double perovskite Ba2LiOsO6 by r2SCAN+rVV10 → DOS within ~0.4 eV of E_F 0.554 states/eV per atom
Ta2IrGa3 (P63/mmc) by DFT (PBEsol) → DOS within ~0.4 eV of E_F 0.485 states/eV per atom
C6H14AuN4O12 (P-1) by rVV10 → DOS within ~0.4 eV of E_F 0.076 states/eV per atom
Ta5Ru6Pt (Immm) by optPBE-vdW → DOS within ~0.4 eV of E_F 0.634 states/eV per atom
La3ScZn4 (P4/mmm), Ti substituting for Sc, 1 in 4 by DFT-LDA → DOS within ~0.4 eV of E_F 0.975 states/eV per atom
Y3Rh2ZnAu2 (Ama2), +4.5% shear strain between [100] and [001] by BEEF-vdW → DOS within ~0.4 eV of E_F 0.605 states/eV per atom
CaZn4Al2 (I4/mmm), Ga dopant on an Al site, 1 in 8 by DFT (PBEsol) → DOS within ~0.4 eV of E_F 0.390 states/eV per atom
PtNiCuRu (Imm2) by rVV10 (remark: doubtful) → DOS within ~0.4 eV of E_F 1.366 states/eV per atom
Zr4VCrN6 (C2/m) by DFT (PBEsol) → DOS within ~0.4 eV of E_F 0.444 states/eV per atom, spin polarization around the Fermi energy 0.44 %, largest single-site spin moment (m_max) 0.547 μB
Ga3N2As (P3m1), -2% biaxial strain in the (10-10) plane by AM05 → DOS within ~0.4 eV of E_F 0.085 states/eV per atom
Mo3Al8 (C2/m), Mn substituting for Mo (12-fold site), 1 in 9 by r2SCAN meta-GGA → DOS within ~0.4 eV of E_F 0.249 states/eV per atom, spin polarization around the Fermi energy -7.10 %, total magnetization of the cell 2.385 μB, largest single-site spin moment (m_max) 2.669 μB
Ti2NbMo3 (C2), Cr dopant on a Mo site (next to 6 Mo, 4 Nb and 4 Ti), 1 in 12 by r2SCAN+rVV10 → DOS within ~0.4 eV of E_F 0.896 states/eV per atom
WV2 (I41/amd) by SCAN → DOS within ~0.4 eV of E_F 0.627 states/eV per atom
HfZr2TiN2 (Amm2) by vdW-DF → DOS within ~0.4 eV of E_F 0.534 states/eV per atom
LaPtSn (P31m), In substituting for Sn, 1 in 9 by HISS → DOS within ~0.4 eV of E_F 0.214 states/eV per atom
SrMgIn2Al (I-4m2), neutral Al-site vacancy, 25-atom cell by HSE06 hybrid DFT → DOS within ~0.4 eV of E_F 0.336 states/eV per atom
Nb9Te17Se (Cm) by HSE06 hybrid DFT → DOS within ~0.4 eV of E_F 0.344 states/eV per atom
IrCoPbO6 (P-31m) by r2SCAN meta-GGA → DOS within ~0.4 eV of E_F 0.472 states/eV per atom, spin polarization around the Fermi energy -45.37 %, largest single-site spin moment (m_max) 0.875 μB, energy difference ΔE with respect to the P312 ordered configuration 43.05 meV/atom
Pt8In2P (Cmmm), Pb dopant on an In site, 1 in 6 by optB88-vdW → DOS within ~0.4 eV of E_F 0.423 states/eV per atom
CoRhAg2Te8 (C2/m) by HSE06 hybrid DFT → DOS within ~0.4 eV of E_F 0.256 states/eV per atom, maximum zone-centre vibrational frequency of the computational cell 257.8 cm^-1, mixing enthalpy with respect to P2/m RhAgTe4 and P2/m CoAgTe4 -1.701 meV/atom
Ge8Si5C3 (Cm), As dopant on a Si site (site 1 of 5), 1 in 15 by r2SCAN meta-GGA → DOS within ~0.4 eV of E_F 0.143 states/eV per atom
MoNb2WSe8 (Pmm2) by DFT-LDA → DOS within ~0.4 eV of E_F 0.531 states/eV per atom
RhPt4Cu7 (P-3m1) by DFT-LDA → DOS within ~0.4 eV of E_F 0.559 states/eV per atom
Sc4PAsBi2 (P2/m), neutral Bi antisite on the P site, 32-atom cell by vdW-DF3-opt1 → DOS within ~0.4 eV of E_F 0.318 states/eV per atom